Simulation summary

α-manganese(II,III) oxide by r²SCAN+U → isochoric specific heat at 298 K 0.587 J/(g K)
As1 Ca1 Mg2 Sb1 in P3m1 by r²SCAN+rVV10 → isochoric specific heat at 298 K 0.409 J/(g K)
ordered GeSe0.5S1.5 in Cm by r²SCAN+rVV10 → isochoric specific heat at 298 K 0.416 J/(g K)
Ca5MnO6 in C2/m by r²SCAN+U → isochoric specific heat at 298 K 0.716 J/(g K)